| Compound | Symmetry | Theory | Remark | Result |
|---|---|---|---|---|
| Sr8In2P | C2/m | DFT (r2SCAN) | metallic, and in good metals electrons carry most of the heat | B/G 1.92; longitudinal sound velocity 2.98 km s⁻¹; S-wave velocity V_S 1.65 km s⁻¹; average speed of sound 1.84 km s⁻¹; T_D 154 K; lower limit of lattice thermal conductivity 0.28 W/mK |
| MgBaSi | Pnma | DFT (r2SCAN) | - | absolute value of eQV_zz/h at the magnesium nucleus 3.52 MHz; highest Mg NQR frequency 1.02 MHz; principal EFG component V_zz at the Si site 2.05 ×10²¹ V/m²; asymmetry parameter η of the Si EFG tensor 0.80 |